Simulation summary

r2SCAN meta-GGA gives intermetallic Mn₂PbAl in P4/mmm, tetragonal (remark: doubtful) a cell volume V (Z = 1) of 74.39 Å³.
SevenNet-l3i5 (machine-learned potential) gives intermetallic TiMoCo₄ in F4̄3m, cubic a cell volume V (Z = 4) of 293.6 Å³.
SCAN predicts that ordered Sc₀.₅Al₀.₅N in P4̄m2, tetragonal has a cell volume V of 49.38 Å³ and a number of atoms in the cell of 4.
r2SCAN meta-GGA predicts that Ti3Sn7O20 in Cmmm has a cell volume V (Z = 2) of 695.4 Å³.